When Li$_{3}$Co$_{4}$O$_{8}$ (R$\bar{3}$m) is calculated with r2SCAN+U, the m$_{e}$* in the ab plane is 7.2 m0.